Computed values

AlP (I-4m2, #119), neutral vacant aluminum site (VAl), biaxially strained by -2% in the (001) plane, supercell of 32 atoms, aluminum-rich; DFT (PBEsol); formation energy 4.91 eV
Sr2In2GaPb (P3m1, #156), neutral vacant lead site (VPb), 24-atom simulation cell, with respect to the elemental phases; MACE-MPA-0 (machine-learned potential); formation energy 0.94 eV
ordered W0.5Mo0.5Se2 (P-6m2, #187), neutral vacant selenium site (VSe) (next to 3 Mo), (0001) biaxial strain ε = -1.2%, 24-atom cell, relative to the pure elements; r2SCAN+rVV10 (remark: doubtful: it includes the strain energy of another functional's geometry); formation energy 2.86 eV
CsHgF3 (P4/mmm, #123), neutral vacant cesium site (VCs), (001) biaxial strain ε = -1.2%, 30-atom cell, relative to the pure elements; MACE-MPA-0 (machine-learned potential); formation energy 4.61 eV
Mo2SSe2Te (P3m1, #156), neutral vacant selenium site (VSe) (site 2 of 2), 24-atom simulation cell, with respect to the elemental phases; DFT (PBEsol) (remark: doubtful: it includes the strain energy of another functional's geometry); formation energy 3.16 eV
hexagonal ReB2, neutral vacant boron site (VB), in the rhenium-rich limit, using a cell of 54 atoms; DFT (PBEsol); formation energy 2.65 eV
ordered Sn0.2Si0.8C (Cm, #8), neutral vacant silicon site (VSi) (site 4 of 4), 30-atom simulation cell, with respect to the elemental phases; revPBE+D3(BJ) (remark: doubtful: it includes the strain energy of another functional's geometry); formation energy 8.06 eV
HfW5N6 (P-31m, #162), neutral vacant tungsten site (VW) (site 1 of 3), 36-atom simulation cell, with respect to the elemental phases; DFT (PBE); formation energy -0.50 eV